DFT results

Task: estimate the r2SCAN+U result for monoclinic CoCr$_2$Li$_2$O$_6$ (C2/m).
Answer: cell volume V (22 atoms) 203.5 Å³ and volume per atom 9.250 Å³

Q: What does EAM (force field) give for B2 AlNi?
A: The unit cell volume (2 atoms) is 26.65 Å³.

Q: What does r2SCAN give for monoclinic Li$_2$O$_3$Si (C2/m)?
A: The cell volume (24 atoms) is 179.8 Å³ and the volume per atom is 7.490 Å³.

Q: What does rVV10 give for RhCo (P-6m2)?
A: The unit-cell volume is 26.25 Å³ and the number of atoms in the cell is 2.